Simulation summary

formula	space group	theory	result
Mn1 Sb2 Sr2	Pnma	r2SCAN+rVV10	unit cell volume (Z = 12) 1913 Å³; volume per atom 31.88 Å³
Hf1 O8 Sn2 Ti1	C2/m	SevenNet-l3i5 (machine-learned potential)	unit-cell volume 292.5 Å³; number of formula units Z 2
Se2 Si1	P6322	DFT (r2SCAN)	conventional cell volume 407.7 Å³; number of atoms in the cell 12; volume per atom 33.98 Å³
C4 Hf2 Mo1 Ti1	C2/m	PET-OMat-S (machine-learned potential)	conventional cell volume (16 atoms) 181.0 Å³
ordered ZnGe0.5Si0.5N2	I-4	DFT (r2SCAN)	unit-cell volume (16 atoms) 172.1 Å³
Cu2 F6 H3	C2/c	DFT (r2SCAN)	volume of the conventional unit cell (44 atoms) 513.0 Å³
Zn2Hf3Ta2O13	P-1	hybrid DFT (HSE06)	volume of the conventional unit cell 284.2 Å³; number of atoms in the cell 20; volume per atom 14.21 Å³
Al2 Rh1 Ti1	R-3m	DFT-PBE	conventional cell volume (hexagonal axes, Z = 3) 186.9 Å³; volume per atom 15.58 Å³
In3Ga2PSb4	R3m	DFT-PBE	cell volume V (hexagonal axes) 954.0 Å³; number of atoms in the cell 30
HfZrTi2Pd4Cu4Al4	I-42m	DFT (r2SCAN)	unit cell volume 478.6 Å³; number of atoms in the cell 32
orthorhombic Ba2In2O5	-	MACE-MPA-0 (machine-learned potential)	unit cell volume (Z = 4) 640.5 Å³; volume per atom 17.79 Å³
Hf1 S5 Te1 W2	Cm	vdW-DF2	unit cell volume (Z = 2) 424.3 Å³
C10H4F2O2S	Pnma	PET-OMAD-S+D3(BJ) (machine-learned potential)	volume of the conventional unit cell (Z = 4) 819.6 Å³
NbCo4Al5	P4/mmm	BEEF-vdW	unit cell volume 126.5 Å³; number of formula units Z 1
Co1 Fe2 Mn1	Immm	MACE-MPA-0 (machine-learned potential)	unit cell volume (Z = 2) 92.94 Å³; volume per atom 11.62 Å³
O2 Pr2 Se1	P-3m1	r2SCAN+rVV10	unit-cell volume (Z = 1) 99.65 Å³
Ga2 In1 Lu1 O6	P-3m1	SevenNet-l3i5 (machine-learned potential)	cell volume (10 atoms) 120.6 Å³; volume per atom 12.06 Å³
Ga1 Ta8	I4/mmm	hybrid DFT (HSE06)	unit cell volume (Z = 2) 320.4 Å³
Cl2 F4 Hf1 K2	C2/m	DFT-PBEsol	conventional cell volume (Z = 2) 368.7 Å³; volume per atom 20.48 Å³
lacunar spinel GaV4Se8	F-43m	vdW-DF3-opt2	conventional cell volume 1042 Å³; number of atoms in the cell 52
ordered PbZr0.5Ti0.5O3	R3m	DFT-PBE	unit cell volume (hexagonal axes, 30 atoms) 416.0 Å³
Al2 Pd5 Y1	I4/mmm	DFT (r2SCAN)	unit cell volume 251.7 Å³; number of formula units Z 2; volume per atom 15.73 Å³
C1 Nb1	P63mc	PET-OMat-S (machine-learned potential)	cell volume V (12 atoms) 172.3 Å³; volume per atom 14.36 Å³
Hf1 O6 Pb2 Ti1	P4mm	DFT (r2SCAN)	unit cell volume 134.8 Å³; number of formula units Z 1